Calculations on Sr$_2$Ag$_3$Zn$_4$Ga (P-4m2, #115) with DFT-r2SCAN yield an unscreened Drude plasma energy of 4.99 eV, a smallest principal Drude plasma energy ħω_p of 4.00 eV, a first (lowest) plasmon energy of 10.09 eV, a negative of the ratio of the real to the imaginary part of the permittivity at 633 nm of 1.1, a fraction of incident sunlight absorbed by an opaque specimen of 24 % and a daylight transmission at 10 nm thickness of 30 %.